First-principles data

formula & symmetry & theory & G0W0 electron density-of-states effective mass [m_0] \\
\hline
orthorhombic distrontium germanide & Pnma, orthorhombic & G0W0 from r²SCAN, with spin-orbit coupling where it matters, at 300 K & 0.37 \\